DFT results

r2SCAN+rVV10 predicts that RbGa3 in I-4m2 has a magnetization M of 0.00 μB/atom.
HSE12s gives MgAg2MnO4 in P2/m a magnetization M of 0.38 μB/atom.
DFT (r2SCAN) gives YNb15B16 in Cmm2 a magnetization M of 0.00 μB/atom.
DFT (r2SCAN) predicts that tetragonal CeC2 in I4/mmm has a magnetization M of 0.00 μB/atom.
DFT (r2SCAN) predicts that ErMn2Si2 in I4/mmm (remark: 4f moments left out) has a magnetization M of 0.00 μB/atom.
optPBE-vdW gives PuOsB4(010) in Cmmm (t_film = 14.1 Å) (remark: not the ground state) a magnetization M of 0.72 μB/atom.
r2SCAN+U predicts that CeTiO3Br in C2/m has a magnetization M of 0.17 μB/atom.
DFT (PBEsol) gives Fe3Al in Fm-3m (-1.2% uniaxial strain along [111]) a magnetization M of 1.43 μB/atom. Experiment gives unstrained Fe3Al (Fm-3m) a saturation moment per atom of 1.3 μB.
DFT (r2SCAN) predicts that Rb2KPuO5 in Immm has a magnetization M of 0.00 μB/atom.
DFT (PBEsol) gives Na6CrFeSi2C2O14 in Pm (applied [010]–[100] shear of +1.5%) (remark: not the ground state) a magnetization M of 0.31 μB/atom.
DFT (r2SCAN) predicts that Ca6Co(CN2)2N3 in P21212 has a magnetization M of 0.00 μB/atom.
r2SCAN+U+rVV10 gives FeTaO4 in P-1 a magnetization M of 0.00 μB/atom.